Simulation summary

trigonal Bi2Sn5S8 (space group #164)
functional: r2SCAN+rVV10
sunlight absorbed by an opaque piece: 50 %
daylight through a 10 nm film: 18 %
width of hyperbolic range: 0.00 eV
mean interband ε2 from 800 to 2500 nm: 11

monoclinic Ag5S2F (space group #8)
functional: r2SCAN
sunlight absorbed by an opaque piece: 68 %
daylight through a 10 nm film: 49 %
width of hyperbolic range: 0.00 eV
mean interband ε2 from 800 to 2500 nm: 6.5

Ca3Mg2Au2P4 (space group P-3m1)
functional: r2SCAN
sunlight absorbed by an opaque piece: 67 %
daylight through a 10 nm film: 40 %
width of hyperbolic range: 0.00 eV
mean interband ε2 from 800 to 2500 nm: 4.0

rhombohedral ordered HgTe0.8S0.2 (space group #160)
functional: r2SCAN+rVV10
sunlight absorbed by an opaque piece: 65 %
daylight through a 10 nm film: 38 %
width of hyperbolic range: 0.00 eV
mean interband ε2 from 800 to 2500 nm: 4.6

hexagonal NaAuTe (space group #194)
functional: r2SCAN+rVV10
sunlight absorbed by an opaque piece: 70 %
daylight through a 10 nm film: 59 %
width of hyperbolic range: 0.00 eV
mean interband ε2 from 800 to 2500 nm: 8.3

tetragonal Sr2MnO3Cl (space group #129)
functional: r2SCAN+U
sunlight absorbed by an opaque piece: 88 %
daylight through a 10 nm film: 88 %
width of hyperbolic range: 0.00 eV
mean interband ε2 from 800 to 2500 nm: 2.0

pyrite-type PbO2
functional: r2SCAN
sunlight absorbed by an opaque piece: 77 %
daylight through a 10 nm film: 70 %
mean interband ε2 from 800 to 2500 nm: 4.6